Calculated properties

- In$_6$SnTe$_{10}$ (C2): r2SCAN+rVV10 calculated energy band gap 1.11 eV